GeSi4C5 [R3m]
functional: GFN1-xTB (tight binding)
unit cell volume (hexagonal axes): 344.4 Å³
number of formula units Z: 3

MgPd8Sb2 [P4/mmm]
functional: DFT-r2SCAN
unit cell volume (11 atoms): 184.6 Å³

Au-Zn compound AuZn5 [P-62m]
functional: PET-OMAD-S (machine-learned potential)
unit cell volume (6 atoms): 85.29 Å³
volume per atom: 14.21 Å³

rhombohedral Bi2Se3 [R-3m]
functional: BEEF-vdW
unit cell volume (hexagonal axes, Z = 3): 484.5 Å³

Sc4Mn4Si3Ge [Pm]
functional: MACE-MPA-0 (machine-learned potential)
unit cell volume: 192.3 Å³
number of atoms in the cell: 12
volume per atom: 16.02 Å³

zinc lead selenide Zn2PbSe4 [I-42m]
functional: ωB97X
unit cell volume: 375.9 Å³
number of formula units Z: 2
volume per atom: 26.85 Å³

In2NAs [P-4m2]
functional: DFT-r2SCAN
unit cell volume: 85.39 Å³
number of formula units Z: 1

Pt4Se3SO16 [Imm2]
functional: SevenNet-0 (machine-learned potential)
remark: doubtful: it relaxed to a cell whose proportions differ from the given one's by over 8%
unit cell volume (48 atoms): 642.5 Å³